Computed values

r2SCAN+U ΔSCF run on monoclinic NO₃Rb₂SrTa [Pc, No. 7] finished: Stokes shift of Ce³⁺ = 0.30 eV
PBEsol ΔSCF run on Ca2Gd4Al7Si3O23N [C2] finished: Stokes shift of Ce³⁺ = 0.29 eV